When Mg2GeO4 in Pnma is calculated with r2SCAN, the rms vibrational amplitude of magnesium along a single axis at T = 0 K is 0.050 Å, the rms vibrational amplitude of germanium along a single axis at T = 0 K is 0.035 Å and the rms vibrational amplitude of oxygen along a single axis at T = 0 K is 0.053 Å.
We ran r2SCAN on FeSn2 in I4/mcm and found that its rms vibrational amplitude of iron along a single axis at T = 0 K is 0.043 Å and its rms vibrational amplitude of tin along a single axis at T = 0 K is 0.037 Å.